Calculated properties

LiSi2P3 in Imm2, +2.25% shear strain between [001] and [100] | r2SCAN | softest optical mode frequency at q = 0 (negative if unstable): 100.6 cm⁻¹
Fe5Ti in Cmmm | r2SCAN | 3d-projected electron count per Ti site in the occupied bands: 3.0 | band center ε_3d − E_F of occupied Ti states: -2.12 eV | 3d-projected electron count per Fe site in the occupied bands: 6.8 | band center ε_3d − E_F of occupied Fe states: -2.28 eV
Bi2SnGa in P4/mmm | r²SCAN+rVV10 | imaginary part of the dielectric constant due to interband transitions at 3 eV: 14 | imaginary part of the dielectric constant due to interband transitions at 5 eV: 2.2
Ra2NH in P-3m1 | r²SCAN+rVV10 | E_above_hull: 0.0 meV atom⁻¹ | cohesive energy E_c: 3.17 eV atom⁻¹ | density ρ: 7.86 g/cm³ | SOC-corrected formation energy: -0.556 eV atom⁻¹